Calculated properties

Q: What does r2SCAN give for yttrium oxyorthogermanate (C2/c)?
A: The electronic part of the relative permittivity (ε$_{el}$) is 3.46, the ionic contribution to the dielectric constant is 8.12, the refractive index (RI) is 1.86, the birefringence magnitude is 0.023, the sub-gap reflectivity R is 0.090 and the electronic part of the polarisability (α$_{el}$) is 12.2 Å³ per formula unit.
As measured, Y2GeO5 (phase not stated) has a refractive index of 1.848.

Q: What does r2SCAN give for manganese thiochromite (C2/m) (T = 300 K)?
A: The κ$_{ph}$ ∥ a is 4.1 W/(m·K), the κ$_L$ along b is 8.7 W/(m·K) and the κ$_L$ along c is 5.3 W/(m·K).